According to SevenNet-l3i5 (machine-learned potential), Mn₄Te₃Se (No. 221) (remark: not the ground state) has a unit cell volume (8 atoms) of 184.0 Å³ and a volume per atom of 23.00 Å³.
According to PBE+U, CsMnCrF₆ (No. 74) has a cell volume of 620.3 Å³ and a number of formula units Z of 4.
According to PBE, Ni2In-type MnPtGa has a volume of the unit cell (Z = 2) of 90.61 Å³.
At the r²SCAN level, Ta2CN (P63/mmc) shows a unit-cell volume (Z = 2) of 88.80 Å³.
At the r2SCAN+D3 level, Cd₄As₂I₃ (No. 205) shows a unit-cell volume (72 atoms) of 2212 Å³.
At the r²SCAN level, cubic spinel zinc germanate (No. 227) shows a cell volume V of 577.9 Å³, a number of formula units Z of 8 and a volume per atom of 10.32 Å³.
According to r2SCAN+rVV10, Ba₂Al₂GeSi (No. 44) has a volume of the conventional unit cell of 334.1 Å³ and a number of formula units Z of 2.
At the LDA level, MoSSe (No. 187) shows a cell volume V of 109.1 Å³, a number of formula units Z of 2 and a volume per atom of 18.19 Å³.
According to MACE-MPA-0 (machine-learned potential), SnGe₆Si₃ (No. 8) has a volume of the unit cell of 467.0 Å³, a number of formula units Z of 2 and a volume per atom of 23.35 Å³.
At the PBEsol level, Y₈C₂BiSb₃ (No. 38) shows a unit cell volume of 701.9 Å³ and a number of atoms in the cell of 28.
At the PET-OMat-S (machine-learned potential) level, V₆As₅P (No. 189) shows a cell volume (Z = 1) of 179.9 Å³.
According to PBE, SnGeO₄ (No. 216) has a unit cell volume of 604.8 Å³ and a number of formula units Z of 4.